| Formula | Space group | Functional | Heat of formation [eV/atom] |
|---|---|---|---|
| monoclinic InSbS2 | C2/m | hybrid DFT (HSE06) | -0.42 |
| PtAg | P-6m2 | vdW-DF3-opt1 | -0.04 |
| cubic LiNbFeSi | F-43m | DFT (r2SCAN) | -0.33 |
| orthorhombic Rb4Au2AsP | Amm2 | r2SCAN+rVV10 | -0.57 |
| rhombohedral Ce7FeBr12 | R-3 | r2SCAN+rVV10 | -1.76 |
| trigonal BeCd2Se3 | P3m1 | PET-OMat-S (machine-learned potential) | -0.57 |
| tetragonal Ca2Ni3GaGe4 | P-4m2 | DFT (r2SCAN) | -0.51 |
| trigonal AgRhMo2O8 | P-3m1 | DFT (r2SCAN) | -1.57 |